DFT results

## 4H-SiC covered by a-Al$_{0.8}$Zn$_{0.2}$O$_{1.4}$
r2SCAN with hybrid band edges results
remark: a learned potential made the glass
hole barrier height: 3.062 eV

## film of Fe$_2$CuGe$_2$ on β-Ga$_2$O$_3$(001)
r2SCAN with HSE06 band edges results
remark: this method failed its lab check
φ$_{Bp}$: 3.06 eV